Calculated properties

Within HSE06, Cs2BaCdCl6 in Fm-3m is found to have a computed E_g (direct) of 5.95 eV and a computed band gap including spin-orbit coupling of 5.74 eV.